{"formula": "PbCa3H2", "sg": "Cmcm, no. 63", "xc": "r2SCAN", "CBM effective mass [m₀]": 0.31}
{"formula": "Ca3SiAs4", "sg": "Pnma, no. 62", "xc": "r2SCAN", "CBM effective mass [m₀]": 1.50}
{"formula": "KCoSe2O8", "sg": "C2/m, no. 12", "xc": "r2SCAN+U", "CBM effective mass [m₀]": 8.80}
{"formula": "CdMgGe2As4", "sg": "I-4, no. 82", "xc": "rMGGAC", "CBM effective mass [m₀]": 0.12}
{"formula": "Ti2Sr2As2OF2", "sg": "I4/mmm, no. 139", "xc": "r2SCAN", "CBM effective mass [m₀]": 0.93}